Task: estimate the r2SCAN result for monoclinic IrSbP in No. 14.
Answer: conventional cell volume (12 atoms) 223.9 Å³

Task: estimate the r2SCAN+U result for AgCrVO4 in Pmmn.
Answer: conventional cell volume 716.2 Å³ and number of atoms in the cell 56